Within DFT (PBEsol), CaRhAlSi2 [I-4m2] is found to have a bulk modulus of 115 GPa.
K2Sn2Se3 (potassium tin selenide) [I2_13] was studied in r2SCAN meta-GGA, where its density equals 3.60 g/cm³, its energy above competing phases equals 59 meV/atom and its cohesive energy equals 3.13 eV/atom.
Within r2SCAN meta-GGA, the Sc-Mg-Ru-Ga compound Sc4MgRuGa2 [R-3m] (remark: metallic, and in good metals electrons carry most of the heat) is found to have a bulk over shear modulus of 2.00, a longitudinal sound speed of 5.43 km/s, a transverse sound speed of 2.98 km/s, a mean sound speed of 3.32 km/s, a Debye temperature of 372 K and a minimum lattice thermal conductivity of 0.90 W/(m K).
Within r²SCAN+U, MnPuF6·3H2O [Cc] is found to have an electrons per atom (filled shells, Mn 3d) of 5.1, a band centre from the valence band top (filled shells, Mn 3d) of -1.93 eV, an electrons per atom (filled shells, Pu 6d) of 1.1, a band centre from the valence band top (filled shells, Pu 6d) of -5.20 eV, an electrons per atom (filled shells, Pu 5f) of 4.5 and a band centre from the valence band top (filled shells, Pu 5f) of -2.59 eV.